Simulation summary

Formula; Space group; Functional; Result
RuTiTe; F-43m, no. 216; PET-OMAD-S (machine-learned potential); "unit-cell volume 224.2 Å³; number of atoms in the cell 12"
Bi2CaS3O; Cm, no. 8; LDA; "unit-cell volume (14 atoms) 333.9 Å³; volume per atom 23.85 Å³"
Sc5OsPd4; P4/mmm; r2SCAN; "unit-cell volume (10 atoms) 175.5 Å³; volume per atom 17.55 Å³"
NiZrTi2; P4/mmm, no. 123; PET-OMat-S (machine-learned potential); "unit-cell volume 66.74 Å³; number of atoms in the cell 4; volume per atom 16.69 Å³"
α-SbO2; -; revPBE+D3; unit-cell volume (24 atoms) 314.2 Å³
FeMgLa2O6; P21/c, no. 14; r²SCAN+U; unit-cell volume (Z = 2) 240.0 Å³
AgZr3; P-6m2; PBEsol; unit-cell volume (Z = 1) 83.66 Å³
C2H6Cd; P21/c, no. 14; r²SCAN+D3(BJ); "unit-cell volume 358.7 Å³; number of atoms in the cell 36; volume per atom 9.964 Å³"
In3Cs2; I4/mmm, no. 139; PBEsol; "unit-cell volume 782.4 Å³; number of atoms in the cell 20"
K3Sc3NpS8; R-3m; r²SCAN+rVV10; unit-cell volume (hexagonal axes, 45 atoms) 1110 Å³
GeBPO5; Pmmn; r²SCAN+rVV10; "unit-cell volume (Z = 2) 238.2 Å³; volume per atom 14.89 Å³"
VTiB4; P6/mmm, no. 191; r2SCAN; "unit-cell volume (6 atoms) 48.72 Å³; volume per atom 8.120 Å³"
InSc2Mg; Pmmm, no. 47; HSE12s; unit-cell volume (Z = 1) 91.36 Å³
HgS; P3121; LAK; "unit-cell volume 140.1 Å³; number of formula units Z 3"
InGeTe; R-3m, no. 166; rVV10; "unit-cell volume (hexagonal axes) 589.1 Å³; number of formula units Z 6; volume per atom 32.73 Å³"
MgCd2STe2; I-4m2, no. 119; LDA; "unit-cell volume 357.1 Å³; number of formula units Z 2; volume per atom 29.75 Å³"